{"compound": "quartz-type gallium orthophosphate", "system": "(01-12) surface, O-terminated, with O beneath, from the bulk band edges", "method": "HSE06", "surface IP [eV]": 9.29}
{"compound": "C2H6N10S2", "space_group": "P-1", "method": "rVV10", "computed energy gap [eV]": 2.15}
{"compound": "Ir-Cu-Ga compound IrCu5Ga2", "space_group": "#55", "method": "r2SCAN", "gallium 4p occupation number per atom": 2.6, "barycentre of the filled part of the Ga 4p band referenced to the Fermi energy [eV]": -4.49}
{"compound": "Ca2RuO4 (dicalcium ruthenate)", "space_group": "#14", "method": "r2SCAN", "net spin moment [μ_B/atom]": 0.29}
{"compound": "AuGaO5Si", "space_group": "#11", "method": "r2SCAN", "calculated density [g/cm³]": 6.40, "E_compound − E_competing phases [meV per atom]": 217, "E_coh [eV/atom]": 4.75}
{"compound": "1T-manganese ditelluride", "space_group": "#164", "method": "rev-vdW-DF2", "net spin moment [μ_B/atom]": 0.94}
{"compound": "NaCuMnSe2", "space_group": "Cm", "system": "-0.8% biaxial strain in the (001) plane", "method": "r2SCAN", "net spin moment [μ_B/atom]": 0.00}
{"compound": "lithium scandium bromide LiScBr4", "space_group": "#10", "method": "r2SCAN+rVV10", "V/N [Å³ per atom]": 26.6}
{"compound": "Zr-Ta-Ru compound Zr2Ta3Ru", "space_group": "#194", "method": "r2SCAN", "Zr-4d N(E_F) per eV per Zr atom": 0.37, "Ta-5d N(E_F) per eV per Ta atom": 0.53, "Ru-4d N(E_F) per eV per Ru atom": 0.18}
{"compound": "KZnAlF6", "space_group": "Pnma", "method": "r2SCAN", "energy separation between the two highest valence bands [eV]": 0.00}
{"compound": "P21/c SrNb2O6(010) on F-43m GaP(110)", "method": "r2SCAN+rVV10", "work of separation [J m-2]": 0.58, "shortest distance across the interface [angstrom]": 1.99, "dipole-induced potential shift at the interface [eV]": -1.15}
{"compound": "Co-Cu compound CoCu5", "space_group": "#65", "method": "r2SCAN", "near-Fermi-level density of states (DOS, window half-width ≈ 0.2 eV) [states/eV per atom]": 0.346, "spin polarisation near the Fermi level [%]": -19.82, "max. atomic spin moment m_s [μB]": 1.839}
{"compound": "CoGeSc2Si", "space_group": "#12", "method": "r2SCAN", "unscreened plasma frequency [eV]": 1.84, "root-mean-square Fermi velocity [×10⁵ m/s]": 1.94, "product of electrical resistivity ρ and carrier mean free path λ [×10⁻¹⁶ Ω m²]": 31.9, "minimum plasma frequency [eV]": 1.44, "maximum plasma energy ħω_p [eV]": 2.14, "ρ_0λ along the best axis [×10⁻¹⁶ Ω m²]": 21.8}
{"compound": "LiNd2FeO6", "space_group": "R-3", "method": "HSE06", "remark": "4f moments left out", "maximum absolute site-projected moment within Fe spheres [μB]": 2.67}
{"compound": "barium lanthanum tantalum oxide Ba2LaTaO6", "space_group": "#148", "system": "biaxially strained by +2.4% in the (10-10) plane", "method": "HSE06", "remark": "without LO-TO splitting", "highest-frequency Γ mode without LO–TO splitting [1/cm]": 776}
{"compound": "Hf-Fe-Co compound Hf4FeCo3", "space_group": "#139", "method": "r2SCAN", "11 component of the elastic stiffness tensor in Voigt notation [GPa]": 262, "12 component of the elastic stiffness tensor in Voigt notation [GPa]": 108, "13 component of the elastic stiffness tensor in Voigt notation [GPa]": 91.4, "33 component of the elastic stiffness tensor in Voigt notation [GPa]": 278, "44 component of the elastic stiffness tensor in Voigt notation [GPa]": 78.4, "66 component of the elastic stiffness tensor in Voigt notation [GPa]": 93.9}
{"compound": "samarium nickel phosphide SmNiP", "space_group": "#194", "method": "r2SCAN", "V_zz(Ni) [×10²¹ V/m²]": 5.84, "η of the EFG at Ni": 0.00, "magnitude of the Ni quadrupole coupling constant [MHz]": 22.9, "frequency of the uppermost Ni NQR line [MHz]": 11.4, "V_zz(P) [×10²¹ V/m²]": -0.75, "η of the EFG at P": 0.00}
{"compound": "rubidium uranium tin sulfide Rb3USn2S6", "space_group": "#12", "method": "HSE06", "computed E_g^dir [eV]": 1.71}
{"compound": "Cr-Rh compound CrRh", "space_group": "#65", "method": "r2SCAN", "nearest-neighbour Cr–Cr distance [angstrom]": 2.45, "Cr–Rh nearest-neighbor distance [angstrom]": 2.61}
{"compound": "calcium ruthenium oxide CaRu2O6", "space_group": "#162", "method": "r2SCAN", "conduction-band effective mass parallel to the ab plane [m_0]": 8.0, "effective mass of electrons along the crystallographic c axis [m_0]": 2.3}
{"compound": "C24H26N4O14", "space_group": "#2", "method": "r2SCAN+rVV10", "electron effective mass [m_0]": 11.00}
{"compound": "Zr3IrPd2", "space_group": "Cmmm", "system": "193Ir Mössbauer spectrum", "method": "r2SCAN", "δ(Ir) relative to metallic Ir [mm/s]": 2.16}
{"compound": "potassium promethium yttrium sulfide K3PmY2S6", "space_group": "#12", "method": "r2SCAN+rVV10", "remark": "4f levels left out", "hull distance [meV per atom]": 2, "calculated density [g/cm³]": 3.37}
{"compound": "Ca-Pd-Ga compound Ca2Pd2Ga", "space_group": "#15", "method": "r2SCAN", "V_zz(Ca) [×10²¹ V/m²]": 2.50, "η of the EFG at Ca": 0.88, "magnitude of the Ca quadrupole coupling constant [MHz]": 2.46, "frequency of the uppermost Ca NQR line [MHz]": 0.484, "V_zz(Ga) [×10²¹ V/m²]": -4.09, "η of the EFG at Ga": 0.27}
{"compound": "Hf2O5S2Y2", "space_group": "#139", "system": "free holes", "method": "HSE06 with spin–orbit coupling", "(PF/τ)_max (300 K, abs(S) ≥ 100 μV/K) [×10¹⁰ W/(m K² s)]": 6.5}
{"compound": "C14H15BrN2O", "space_group": "#4", "method": "r2SCAN+rVV10", "average net Bader charge per C atom [e]": 0.16, "average net Bader charge per H atom [e]": 0.09, "average net Bader charge per O atom [e]": -1.20, "average net Bader charge per N atom [e]": -1.15, "average net Bader charge per Br atom [e]": -0.08}
{"compound": "Al9Ir3MoPt3W8", "space_group": "#1", "method": "PET-OMAD-S (machine-learned potential)", "V/N [Å³ per atom]": 14.9}
{"compound": "BaTi2O5 (BT2)", "space_group": "#5", "method": "r2SCAN+rVV10", "modulus of elasticity in shear [GPa]": 74, "modulus of elasticity in tension [GPa]": 187}
{"compound": "CMg8N4O7TaTi3", "space_group": "#156", "method": "r2SCAN", "power reflection coefficient at 555 nm [%]": 11}
{"compound": "Cs2AgCmBr6", "space_group": "#225", "method": "r2SCAN+rVV10", "hull distance [meV per atom]": 3, "E_coh [eV/atom]": 3.55, "calculated density [g/cm³]": 5.12, "net magnetisation [μB per formula unit]": 0.00, "ΔH_f (incl. SOC) [eV/atom]": -1.759}
{"compound": "amorphous Zn55Al26In13Si6 oxide", "method": "r2SCAN+rVV10", "remark": "a learned potential made the glass", "Cahill-Pohl minimum thermal conductivity at 300 K [W/m·K]": 1.0, "Cahill–Pohl κ_min(T → ∞) [W/m·K]": 1.2, "compressional wave velocity [km/s]": 5.47, "transverse elastic wave velocity [km/s]": 2.80}
{"compound": "rhodium indium tin sulfide Rh3InSnS2", "space_group": "#166", "method": "r2SCAN", "hull distance [meV per atom]": 0.0, "E_coh [eV/atom]": 4.61, "calculated density [g/cm³]": 8.09, "ΔH_f (incl. SOC) [eV/atom]": -0.624}